Simulation summary

DFT-r2SCAN predicts that rubidium strontium cobalt hydride (RbSrCoH₆) (space group F4̄3m) has a cell volume of 460.1 Å³ and a number of formula units Z of 4.
DFT-r2SCAN predicts that indium gallium aluminum arsenide (In₃GaAl₂As₆) (space group P3m1) has a volume of the conventional unit cell of 307.1 Å³ and a number of atoms in the cell of 12.
DFT-PBEsol gives chalcopyrite BCuS₂ a unit cell volume (16 atoms) of 221.5 Å³ and a volume per atom of 13.84 Å³.
DFT-r2SCAN predicts that barium strontium zirconium sulfide (BaSrZrS₄) (space group I4mm) has a unit cell volume (Z = 2) of 380.4 Å³ and a volume per atom of 27.17 Å³.
r2SCAN+D3(BJ) predicts that vanadium selenide (V₅Se₂) (space group I4/mmm) has a unit cell volume (Z = 2) of 212.2 Å³.
r2SCAN+D3(BJ) gives CH₃N₃O₂Se (space group P1̄) a unit cell volume of 232.6 Å³, a number of atoms in the cell of 20 and a volume per atom of 11.63 Å³.
DFT-PBEsol predicts that BaFe₂P₄Rh₂Sr (space group C222) has a conventional cell volume of 354.1 Å³ and a number of atoms in the cell of 20.
SevenNet-l3i5 (machine-learned potential) predicts that the W-Mo-Al compound WMo₄Al (space group P1̄) has a volume of the conventional unit cell (Z = 1) of 94.83 Å³.